First-principles data

We ran r2SCAN+rVV10 on Br8 Cs1 K2 Os1 in P2/m and found that its formation energy is -1.11 eV per atom.
We ran DFT (r2SCAN) on B2 Fe5 Ge1 Sc2 in P4/mbm and found that its formation energy is -0.22 eV per atom.